Co2Np (Fd-3m) was studied in DFT (LDA) (remark: another spin order may be lower), where its magnetic moment equals 1.72 μB/formula unit. Within mBEEF, Co6BSn2 (Fm-3m) (remark: other calculations of this phase find no net moment) is found to have a magnetic moment of 8.13 μB/formula unit. TiAs2O7 (C2) was studied in DFT (r2SCAN), where its magnetic moment equals 0.00 μB/formula unit. BiTe (P-3m1) was studied in DFT-PBEsol, where its magnetic moment equals 0.00 μB/formula unit. Within PBE+D3, AuCu3-type Pd3Y is found to have a magnetic moment of 0.00 μB/formula unit. Zr2Co3Ga4 (Fmmm) was studied in DFT (r2SCAN), where its magnetic moment equals 0.00 μB/formula unit. ε-TiO was studied in DFT (r2SCAN), where its magnetic moment equals 0.00 μB/formula unit. PdPbF4 (I4/mcm) was studied in optB86b-vdW, where its magnetic moment equals 0.00 μB/formula unit. Ti2Ni7O11 (P-1) was studied in r2SCAN+U, where its magnetic moment equals 0.00 μB/formula unit. Ra3KF6 (R-3m) was studied in DFT (r2SCAN), where its magnetic moment equals 0.00 μB/formula unit. Rh2SrGe4 (P4/mmm) was studied in DFT (r2SCAN) (remark: the magnetic order is undecided), where its magnetic moment equals 0.00 μB/formula unit. Within r2SCAN+rVV10, Ag2Sb2MnTe6 (C2/m) (remark: another spin order may be lower) is found to have a magnetic moment of 3.88 μB/formula unit.